First-principles data

Calculations on the gold 4f core state in body-centered cubic Au (reference: gold, in space group 225) with r²SCAN yield a binding energy from the Fermi level of 83.76 eV, a binding energy shift of -0.24 eV, an initial state part of the shift of -0.23 eV and a screening part of the shift of -0.01 eV. Calculations on the O 1s core level of TiRu7O16 (Immm) (reference: IrO2, in space group 136) with r²SCAN yield a binding energy from the Fermi level of 529.21 eV, a binding energy shift of -0.79 eV, an initial state part of the shift of -0.85 eV and a screening part of the shift of 0.06 eV. With HSE06, we obtain for the silicon 2p3/2 core state in YAuSi (P63/mmc, hexagonal) a binding energy from the Fermi level of 98.87 eV. Calculations on the nickel 2p3/2 core state in NiAl3 (Pnma, orthorhombic) with HSE06 yield a binding energy from the Fermi level of 851.49 eV. Calculations on the indium 3d core state in L12 Pt3In (Pm-3m, cubic) (reference: indium, in space group 139) with r²SCAN yield a binding energy from the Fermi level of 443.62 eV, a binding energy shift of -0.28 eV, an initial state part of the shift of -0.57 eV and a screening part of the shift of 0.29 eV. Calculations on the Ni 2p core level of CoNi3Si8 (Pm-3m) (reference: NiAl, in space group 221) with r²SCAN yield a binding energy from the Fermi level of 854.45 eV, a binding energy shift of 1.65 eV, an initial state part of the shift of 1.59 eV and a screening part of the shift of 0.07 eV. Calculations on the aluminum 2p3/2 core state in CsCl-type ScAl with HSE06 yield a binding energy from the Fermi level of 72.66 eV. Calculations on the molybdenum 3d core state in delta-MoN (P63mc, hexagonal) (reference: molybdenum, in space group 229) with r²SCAN yield a binding energy from the Fermi level of 228.50 eV, a binding energy shift of 0.60 eV, an initial state part of the shift of 0.72 eV and a screening part of the shift of -0.12 eV.